Calculated properties

formula	symmetry	theory	energy above the hull (EAH) [meV/atom]	cohesive energy [eV per atom]	density of states at the Fermi energy [per eV per atom]	γ_band [mJ/(mol K²)]	crystallographic density Dx [g/cc]	ΔEf with SOC [eV per atom]
orthorhombic SrInSn3	Pnma	DFT (r2SCAN)	116	3.06	0.50	5.90	6.12	-0.265
trigonal EuRhTeO6	P-31c	DFT (r2SCAN)	0.0	4.73	0.35	7.38	6.71	-1.734